| crystal | space group | case | functional | remark | result |
|---|---|---|---|---|---|
| ZrRhAu2 | P4/mmm | - | PBEsol+DMFT | - | Sommerfeld coefficient γ 10.916 mJ/(mol K²) |
| Ta3Mo2 | I4/mmm | - | PBEsol+DMFT | - | Sommerfeld coefficient γ 11.205 mJ/(mol K²) |
| HfZr2Sn2 | P4/mbm | - | DFT (r2SCAN) | - | E_hull 63 meV per atom; cohesive energy per atom 5.37 eV/atom; total DOS at the Fermi energy 0.70 per eV per atom; γ_bare 8.25 mJ/(mol K²); density 8.81 g cm⁻³; spin-orbit-corrected formation energy per atom -0.521 eV/atom |
| Ba2Ca3Ag4 | P21/c | - | DFT (r2SCAN) | - | E_hull 0.0 meV per atom; cohesive energy per atom 2.69 eV/atom; total DOS at the Fermi energy 0.57 per eV per atom; γ_bare 11.97 mJ/(mol K²); density 4.79 g cm⁻³ |
| La6RhGe2 | P-62m | - | DFT (r2SCAN) | - | E_hull 55 meV per atom; cohesive energy per atom 4.76 eV/atom; total DOS at the Fermi energy 1.11 per eV per atom; γ_bare 23.58 mJ/(mol K²); density 6.95 g cm⁻³ |
| Ba8Rh3Pd | R-3m | - | r2SCAN+rVV10 | - | E_hull 24 meV per atom; cohesive energy per atom 3.54 eV/atom; total DOS at the Fermi energy 0.70 per eV per atom; γ_bare 19.7 mJ/(mol K²); density 5.04 g cm⁻³ |
| Pt6Ni5P (0 1 0) | Immm | film 10.4 angstroms in thickness | PBEsol+DMFT | - | Sommerfeld coefficient γ 116.99 mJ/(mol K²) |
| ScRhAgAu | Pmmm | - | DFT (r2SCAN) | - | E_hull 37 meV per atom; cohesive energy per atom 4.53 eV/atom; total DOS at the Fermi energy 0.13 per eV per atom; γ_bare 1.24 mJ/(mol K²); density 11.36 g cm⁻³; spin-orbit-corrected formation energy per atom -0.604 eV/atom |
| CaZrGeO5 | P-1 | - | DFT (r2SCAN) | - | Cv(50 K) 22.4 J/(mol K); Cv(100 K) 64.8 J/(mol K); Cv(200 K) 121.6 J/(mol K); Cv(298 K) 151.2 J/(mol K); Cv(600 K) 184.0 J/(mol K); Cv(1000 K) 193.6 J/(mol K) |
| Be2SeS | P-4m2 | - | DFT (r2SCAN) | - | Cv(50 K) 9.2 J/(mol K); Cv(100 K) 28.4 J/(mol K); Cv(200 K) 58.8 J/(mol K); Cv(298 K) 75.6 J/(mol K); Cv(600 K) 92.4 J/(mol K); Cv(1000 K) 97.2 J/(mol K) |
| KH2S3 | P1 | - | a learned potential, harmonic, at constant volume, on a structure that the potential relaxed and DFT didn't | - | harmonic phonon heat capacity at 298 K calculated with a machine-learned potential 111.6 J/(mol K) |
| Sc6Co5Cu | Immm | - | DFT (r2SCAN) | - | E_hull 3 meV per atom; cohesive energy per atom 4.60 eV/atom; total DOS at the Fermi energy 0.40 per eV per atom; γ_bare 11.2 mJ/(mol K²); density 5.48 g cm⁻³ |
| Fe3Ir8 | C2/m | +3.38% [001]/[010] shear strain | PBEsol+DMFT | - | Sommerfeld coefficient γ 56.07 mJ/(mol K²) |
| MnPd4Cu3 | P4/mmm | - | DFT (r2SCAN) | - | E_hull 0.0 meV per atom; cohesive energy per atom 4.17 eV/atom; total DOS at the Fermi energy 0.23 per eV per atom; γ_bare 4.32 mJ/(mol K²); density 10.22 g cm⁻³ |
| GdHI | R-3m | - | r2SCAN+rVV10 | - | E_hull 0.0 meV per atom; cohesive energy per atom 3.86 eV/atom; total DOS at the Fermi energy 0.10 per eV per atom; γ_bare 0.72 mJ/(mol K²); density 6.63 g cm⁻³; spin-orbit-corrected formation energy per atom -1.163 eV/atom |
| C14 Laves phase KAu2 | P6_3/mmc | - | DFT (r2SCAN) | - | S_vib at 50 K 29.1 J/(mol K); S_vib at 100 K 66.6 J/(mol K); S_vib at 200 K 114.0 J/(mol K); S_vib at 298 K 142.8 J/(mol K); S_vib at 600 K 194.7 J/(mol K); S_vib at 1000 K 232.8 J/(mol K) |
| In4N3P | Cm | - | DFT (r2SCAN) | - | lowest zone-center optical phonon frequency (negative if imaginary) 59.40 cm^-1; αV/3 (300 K) 4.261 ×10⁻⁶ K⁻¹; Grüneisen γ(300 K) 0.725; Cp (300 K) 165.60 J/(mol K); 298.15 K entropy 204.88 J/(mol K) |
| Mo3Pb | Pm-3n | - | PBEsol+DMFT | - | Sommerfeld coefficient γ 7.160 mJ/(mol K²) |
| TiTa3C2 | P3m1 | - | PBEsol+DMFT | doubtful: differences from other cells or methods may come from unequal k-meshes, smearings or other settings | Sommerfeld coefficient γ 11.496 mJ/(mol K²) |
| Pt6Cu5B | Immm | - | DFT (r2SCAN) | - | E_hull 86 meV per atom; cohesive energy per atom 5.10 eV/atom; total DOS at the Fermi energy 0.46 per eV per atom; γ_bare 13.1 mJ/(mol K²); density 15.92 g cm⁻³; spin-orbit-corrected formation energy per atom -0.107 eV/atom |
| CrP2S6 | R3 | - | r2SCAN+rVV10 | - | S_vib at 50 K 18.0 J/(mol K); S_vib at 100 K 65.7 J/(mol K); S_vib at 200 K 157.5 J/(mol K); S_vib at 298 K 229.5 J/(mol K); S_vib at 600 K 372.6 J/(mol K); S_vib at 1000 K 484.2 J/(mol K) |
| Ta3Te4Se2 | C2/m | - | r2SCAN+rVV10, quasi-harmonic to first order, at constant pressure, with the electrons' part, if any | - | r2SCAN isobaric heat capacity at 300 K 221.4 J/(mol K) |
| Ca2AuGa7 | P-4m2 | - | DFT (r2SCAN) | - | E_hull 24 meV per atom; cohesive energy per atom 3.22 eV/atom; total DOS at the Fermi energy 0.21 per eV per atom; γ_bare 4.9 mJ/(mol K²); density 6.44 g cm⁻³; spin-orbit-corrected formation energy per atom -0.479 eV/atom |
| non-crystalline As50Te30Ge20 | - | - | r2SCAN+rVV10 | a learned potential made the glass | vibrational entropy at 300 K 4.97 k_B per atom; zero-point vibrational energy (ZPVE) 25.3 meV per atom |
| VSn2PtSe8 | P3m1 | - | PBEsol+DMFT | - | Sommerfeld coefficient γ 61.32 mJ/(mol K²) |
| SnTa4Se8 | P6_3/mmc | - | DFT (r2SCAN) | - | E_hull 0.0 meV per atom; cohesive energy per atom 5.13 eV/atom; total DOS at the Fermi energy 0.29 per eV per atom; γ_bare 8.8 mJ/(mol K²); density 7.73 g cm⁻³; spin-orbit-corrected formation energy per atom -0.869 eV/atom |
| CaCo2BP | I4mm | - | DFT (r2SCAN) | - | E_hull 64 meV per atom; cohesive energy per atom 4.82 eV/atom; total DOS at the Fermi energy 0.31 per eV per atom; γ_bare 3.65 mJ/(mol K²); density 4.94 g cm⁻³ |
| YGa3Si | C2/m | - | DFT (r2SCAN) | - | E_hull 121 meV per atom; cohesive energy per atom 3.81 eV/atom; total DOS at the Fermi energy 0.30 per eV per atom; γ_bare 3.60 mJ/(mol K²); density 5.58 g cm⁻³ |
| NiMn5N5 | C2/m | - | r2SCAN, harmonic, at constant volume | - | harmonic heat capacity CV at 298 K (r2SCAN) 221 J/(mol K) |
| non-crystalline (SnO2)0.763(GeO2)0.161(Ga2O3)0.075 | - | - | r2SCAN+rVV10 | a learned potential made the glass | vibrational entropy at 300 K 2.33 k_B per atom; zero-point vibrational energy (ZPVE) 70.8 meV per atom |
| Sc3Ti3Zn7 | R3m | - | PBEsol+DMFT | - | Sommerfeld coefficient γ 73.75 mJ/(mol K²) |
| AgMn2InS4 | I-42m | - | DFT (r2SCAN) | - | S_vib at 50 K 44.0 J/(mol K); S_vib at 100 K 104.0 J/(mol K); S_vib at 200 K 203.2 J/(mol K); S_vib at 298 K 273.6 J/(mol K); S_vib at 600 K 406.4 J/(mol K); S_vib at 1000 K 507.2 J/(mol K) |